Computed values

luzonite-type In<sub>0.25</sub>Ga<sub>0.75</sub>N, C replacing N (C<sub>N</sub>) by r2SCAN with HSE06 band edges -> transition level above valence band (0/-1) 1.25 eV, transition level below conduction band (0/-1) 0.89 eV
HfO<sub>2</sub> [Pca2<sub>1</sub>], Si–Sr defect pair (Si<sub>Hf</sub>–Sr<sub>Hf</sub>) by PBE0 (remark: some electrons of Si_Hf–Sr_Hf(-4) may be the host's own) -> transition level above valence band (-2/-4) 5.89 eV